crystal  symmetry  method  remark  result
Hf$_{2}$Se$_{3}$S$_{3}$  Pm  r2SCAN + spin-orbit coupling  The undoped crystal's own electrons and holes change the coefficient by 10 μV/K or more up to 10¹⁸ per cm³ at 600 K and up to 10¹⁹ at 900 K, and the second set's often at heavier doping and lower temperature too. Those values hang on the gap, and on giving electrons and holes the same relaxation time. r2SCAN usually makes a gap too narrow. HSE06 gives these bands a gap of 1.21 eV  Seebeck coefficient at zero doping and 600 K with 1/τ(E) ∝ DOS(E) 276 μV/K; Seebeck coefficient at zero doping and 900 K with 1/τ(E) ∝ DOS(E) 161 μV/K
cesium rubidium mercury fluoride (CsRbHgF6)  P3m1  r²SCAN  -  E_above_hull 2 meV per atom; E$_{coh}$ 2.81 eV atom⁻¹; density ρ 5.35 g/cm^3; formation energy with SOC -2.028 eV atom⁻¹